Computed values

Compound & Symmetry & System & Functional & Result \\
\hline
Ta2NbCo9 & R-3m & - & r2SCAN & hull distance 28 meV atom⁻¹; E$_{coh}$ per atom 5.47 eV/atom; density of states at the Fermi energy 0.74 per eV per atom; unrenormalised electronic heat capacity coefficient 20.9 mJ/(mol K²); density 11.5 g/cm3; ΔH$_f$ (incl. SOC) -0.067 eV/atom \\
SrAs$_2$ & P2$_1$/c & temperature: 300 & self-consistent phonons (a learned potential corrected by r2SCAN+rVV10, on DFT's structure as the potential relaxed it when warm) & vibrational entropy at 300 K from SCPH with an r2SCAN-corrected machine-learning potential 122.7 J/(mol K); onset temperature of phonon stability (SCPH, ML potential corrected to r²SCAN) 0.0 K; lattice anharmonicity σ at 300 K (SCPH with an r²SCAN-corrected force field, zero-point effects omitted) 0.25 \\